Computed values

cubic TiRb2F6
functional: r²SCAN+rVV10
cell volume (36 atoms): 604.1 Å³

tetragonal HfAl2PbO6 in I-42m, No. 121
functional: MACE-MPA-0 (machine-learned potential)
cell volume (20 atoms): 214.1 Å³

TeSe3 in Fmmm
functional: MACE-MPA-0 (machine-learned potential)
cell volume (32 atoms): 820.8 Å³

HfZrPd2Al2 in P-62m
functional: PET-OMat-S (machine-learned potential)
cell volume (18 atoms): 319.5 Å³

ScPdGa in P-62m
functional: BEEF-vdW
cell volume: 159.0 Å³
number of formula units Z: 3

triclinic CuWO4 in P-1
functional: r²SCAN+U
cell volume (12 atoms): 133.7 Å³

cubic KRbF2 in Fm-3m, No. 225
functional: SOGGA
cell volume (16 atoms): 280.8 Å³
volume per atom: 17.55 Å³

orthorhombic LuF3 in Pmmn, No. 59
functional: r2SCAN meta-GGA
cell volume (8 atoms): 89.60 Å³

Zr2TeSe3 in Cm
functional: MACE-MPA-0 (machine-learned potential)
cell volume: 273.8 Å³
number of atoms in the cell: 12
volume per atom: 22.82 Å³

shandite Sn2Co3S2
functional: r2SCAN meta-GGA
cell volume (hexagonal axes, Z = 3): 323.8 Å³

L12 CuNi3
functional: r2SCAN meta-GGA
cell volume: 42.76 Å³
number of formula units Z: 1

tetragonal Ag13Mg3 in P4mm, No. 99
functional: r2SCAN meta-GGA
cell volume (Z = 1): 278.2 Å³

MgCd2SSe2 in P3m1
functional: DFT (PBEsol)
cell volume: 124.7 Å³
number of atoms in the cell: 6

Ni7TiO16 in P-3m1
functional: r²SCAN+U+rVV10
cell volume (24 atoms): 237.1 Å³

tetragonal GeSeS in P4/mbm, No. 127
functional: mBEEF
cell volume: 250.5 Å³
number of atoms in the cell: 12

monoclinic Rh3IrFe in Cm, No. 8
functional: HSE06 hybrid DFT
remark: not the ground state
cell volume: 135.8 Å³
number of atoms in the cell: 10
volume per atom: 13.58 Å³

monoclinic Nb3Pb2TlO10 in C2/m, No. 12
functional: r2SCAN meta-GGA
cell volume: 1825 Å³
number of atoms in the cell: 128

rhombohedral ZrEr3Na3S8 in R-3m, No. 166
functional: r2SCAN meta-GGA
cell volume (hexagonal axes): 1044 Å³
number of formula units Z: 3

AlB2-type ZrB2
functional: DFT (PBE)
cell volume (3 atoms): 30.81 Å³

monoclinic Zn2Ca3Sr3 in P2/m, No. 10
functional: r2SCAN meta-GGA
cell volume: 601.1 Å³
number of formula units Z: 2

rhombohedral Ni4CoSi10 in R-3m, No. 166
functional: MACE-MPA-0 (machine-learned potential)
cell volume (hexagonal axes): 600.3 Å³
number of atoms in the cell: 45

hexagonal-diamond Ge in P63/mmc
functional: GFN1-xTB (tight binding)
cell volume (4 atoms): 97.40 Å³

tetragonal MgKHF2 in P4mm, No. 99
functional: r²SCAN+rVV10
cell volume: 187.3 Å³
number of atoms in the cell: 15
volume per atom: 12.49 Å³

orthorhombic TaCaB4 in Pbam, No. 55
functional: r2SCAN meta-GGA
cell volume: 265.0 Å³
number of atoms in the cell: 24
volume per atom: 11.04 Å³